Simulation summary

L12 Fe3Ga by GGA-PBE -> volume of the conventional unit cell (Z = 1) 48.87 Å³, volume per atom 12.22 Å³
TiAl3-type Pd3In by GGA-PBEsol -> unit cell volume 125.1 Å³, number of formula units Z 2